We ran r2SCAN on MgCoRhAl [F-43m] and found that its unscreened plasma energy of the conduction electrons is 4.68 eV, its energy of the lowest-lying plasmon is 17.02 eV, its plasmonic quality factor −ε_1/ε_2 at 633 nm is 0.34, its fraction of incident sunlight absorbed by an opaque specimen is 38 %, its T_vis of a 10 nm film is 25 % and its avg. Im ε_inter for λ from 800 to 2500 nm is 29. We ran r2SCAN on orthorhombic Sn2GaMg [Cmmm] and found that its PDOS(E_F) of gallium 4s orbitals per eV per atom of Ga is 0.12, its PDOS(E_F) of gallium 4p orbitals per eV per atom of Ga is 0.26, its PDOS(E_F) of tin 5s orbitals per eV per atom of Sn is 0.083 and its PDOS(E_F) of tin 5p orbitals per eV per atom of Sn is 0.42. We ran r2SCAN+D3(BJ) on Ta2CdCl6 [C2/m] (on the lattice of V2CdCl6) and found that its density of states within about 0.2 eV of the Fermi energy is 0.267 states/eV per atom. When a Cl substitutional on O (Cl_O) in orthorhombic bismuth vanadate [Pbcn] (site 8d at 0.15 0.31 0.04) is calculated with r2SCAN with HSE06 band edges (remark: further charges may be stable), the zero-phonon line (ZPL) for hole capture at q = 0 is 2.56 eV, the Franck–Condon shift for hole capture at charge 0 is 0.89 eV, the mean phonon energy E_ph for capture of a hole by the 0 charge state is 67 meV, the lower-bound estimate of the Huang–Rhys parameter S for hole trapping in charge state 0 is 13.2 and the free-to-bound emission peak (radiative hole capture, initial q = 0) is 1.67 eV. When monoclinic YCs3F6 [P21/c] is calculated with r2SCAN with spin–orbit coupling, the VB spin splitting is 0.00 meV, the k-linear spin-splitting coefficient of the valence band is 0.00 eV Å, the conduction-band spin splitting Δ_c is 0.00 meV and the spin-splitting strength α in the conduction band is 0.00 eV Å. When monoclinic C7H8ClN3O4S2 [P21] is calculated with r2SCAN+rVV10, the energy above the hull (EAH) is 282 meV per atom, the cohesive energy (E_coh) is 4.57 eV per atom and the theoretical density is 1.75 g cm⁻³. When tetragonal Pt2FeMg [P4/mmm] is calculated with rVV10, the total magnetic moment per atom is 0.87 μ_B/atom. When orthorhombic SnNiGd [Pnma] is calculated with r2SCAN, the CIE 1976 lightness is 73, the CIELAB a* (+ red, − green) is 0.00, the CIELAB yellow-blue coordinate b* is 3 and the chroma (C*_ab) is 3. We ran r2SCAN+rVV10 on monoclinic manganese bismuth selenide [C2/m] and found that its formation energy from the elements is -0.53 eV per atom. When the (110) surface of cubic antiperovskite Ca3GeO [Pm-3m] (ending in half a plane of Ca over CaGeO, from the bulk band edges) is calculated with r2SCAN (remark: The ionisation energy lies outside the usual range, so it may be wrong), the VBM depth below vacuum is 1.61 eV. We ran r2SCAN on orthorhombic ZnTeO4 [Pnc2] and found that its hole mass parallel to the c-axis is 0.65 m₀, its hole effective mass along [010] is 3.8 m₀ and its hole effective mass along the a axis is 31 m₀. When rhombohedral AgAsO3 [R-3] is calculated with r2SCAN, the K/G is 4.02, the longitudinal sound velocity is 5.15 km s⁻¹, the v_t is 2.23 km s⁻¹, the average elastic wave velocity v_m is 2.52 km s⁻¹, the θ_Debye is 328 K and the minimum lattice thermal conductivity κ_min is 1.0 W m⁻¹ K⁻¹. We ran PBEsol on PbBi2S4 [Cmcm] and found that its formation energy from the elements is -0.43 eV per atom. When triclinic Ni9O10 [P-1] is calculated with r2SCAN+U, the formation energy from the elements is -1.14 eV per atom. When tetragonal Sn2CaS3 [I4/mmm] is calculated with vdW-DF3-opt2, the formation energy from the elements is -1.14 eV per atom. We ran r2SCAN+U+rVV10 on monoclinic CoCu2Br5 [Cm] and found that its product of resistivity and electron mean free path along the least favourable axis is 341 ×10⁻¹⁶ Ω m² and its current spin polarisation P is 100 %. When TaCuSi2 [P4/nmm] is calculated with r2SCAN, the free-carrier plasma frequency is 2.33 eV, the rms band velocity at the Fermi level is 4.09 ×10⁵ m/s, the ρ_0 × λ is 42.0 ×10⁻¹⁶ Ω m², the minimum plasma frequency is 2.30 eV, the highest plasma frequency ω_p in any direction is 2.34 eV and the ρ_0λ along the best axis is 41.6 ×10⁻¹⁶ Ω m². We ran r2SCAN+rVV10 on CsTaOCl4 [C2] and found that its ΔE(VB1–VB2) is 0.10 eV. We ran r2SCAN+rVV10 on orthorhombic Sr2BaAs4 [Fdd2] (at 600 K) and found that its heat-carrier mean free path (median) is 13 nm, its median phonon group velocity (heat-carrying modes) is 2.0 km s⁻¹ and its median relaxation time of heat-carrying phonons is 6.4 ps. We ran r2SCAN and r2SCAN+rVV10 on In7AlAs8 [F-43m] and found that its maximum polar LO phonon wavenumber is 327 cm^-1. When trigonal Ag2YGdO4 [P-3m1] is calculated with r2SCAN, the energy above the hull (EAH) is 4 meV per atom, the cohesive energy (E_coh) is 5.58 eV per atom and the theoretical density is 6.48 g cm⁻³. We ran r2SCAN with spin–orbit coupling on Cu2ZrSe3 [C2/m] and found that its VB spin splitting is 0.00 meV, its k-linear spin-splitting coefficient of the valence band is 0.00 eV Å, its conduction-band spin splitting Δ_c is 0.00 meV and its spin-splitting strength α in the conduction band is 0.00 eV Å. We ran r2SCAN on Ta2MoFe [P4/mmm] and found that its calculated E_g^SOC is 0.00 eV. When cubic CrV [Pm-3m] is calculated with r2SCAN, the PDOS(E_F) of vanadium 3d orbitals per eV per atom of V is 0.94 and the PDOS(E_F) of chromium 3d orbitals per eV per atom of Cr is 0.68. When a film of I4/mmm VNi3(101) on P-4m2 AlInAs2(100) [zincblende (110)], coincidence cell 2 is calculated with r2SCAN+rVV10 with HSE06 band edges (remark: this method failed a lab check: a barrier's change between two metals on one substrate), the n-type Schottky barrier is 0.588 eV and the p-type Schottky barrier is 0.810 eV. We ran r2SCAN on trigonal Tc2AgLiO8 [P-3m1] and found that its electron effective mass for density of states calculations is 11 m₀, its effective density of states in the conduction band at 300 K is 9.1e+20 cm⁻³, its energy of the next conduction band above the lowest one is 0.03 eV, its hole effective mass is 11 m₀, its hole DOS mass m_dh is 19 m₀ and its effective DOS N_v (T = 300 K) is 2.1e+21 cm⁻³. We ran r2SCAN+rVV10 on F-43m AlSb(110) covered by Pm-3m CsPbBr3(100) and found that its interface separation energy is 0.614 J m-2, its minimum atom–atom distance between film and substrate is 2.43 Å and its interfacial dipole is -0.835 eV. We ran PBEsol on monoclinic Al4PbV7C4 [Cm] (close pair) and found that its density of states within about 0.4 eV of the Fermi energy is 0.522 states/eV per atom. When electrons in BiGeTe3 [C2/m] is calculated with r2SCAN with spin–orbit coupling (remark: The undoped crystal's own electrons and holes change the coefficient by 10 μV/K or more up to 10²⁰ per cm³ at 300 K, up to 10²⁰ at 600 K and up to 10²⁰ at 900 K, and the second set's often at heavier doping and lower temperature too. Those values hang on the overlap, and on giving electrons and holes the same relaxation time. r2SCAN can close a real gap. HSE06 gives these bands no gap), the Seebeck coefficient α for a doping density of 1e+21/cm³ at 600 K is -38 μV/K. We ran r2SCAN on orthorhombic Al2Sr3N4 [Pnna] and found that its K/G is 1.90, its longitudinal sound velocity is 6.03 km s⁻¹, its v_t is 3.35 km s⁻¹, its average elastic wave velocity v_m is 3.74 km s⁻¹, its θ_Debye is 444 K and its minimum lattice thermal conductivity κ_min is 1.1 W m⁻¹ K⁻¹. We ran r2SCAN on the (001) surface of Y6Co3Ni [Cm] and found that its surface formation energy is 0.73 J m-2. We ran PBEsol+DMFT at 600 K with a fixed double counting on tetragonal SnNi9 [P4/mmm] (double counting: fixed, bands: pbesol, kelvin: 600) and found that its smaller of the magnetic-ion shares of the valence and conduction band edge states in DMFT, taken as 0 when no gap exists or a wide band sets it is 0.00 %.